Computed values

We ran r2SCAN on CsRe(H3PO4)(HPO4)2 (space group P-1) and found that its energy above hull is 0.0 meV/atom, its cohesive energy is 4.76 eV/atom, its density is 3.62 g/cm³ and its formation energy with spin-orbit coupling is -1.842 eV/atom.
We ran r2SCAN+U on Ni2(O3)(SO4) (space group Pmn21) and found that its energy above hull is 243 meV/atom and its density is 4.20 g/cm³.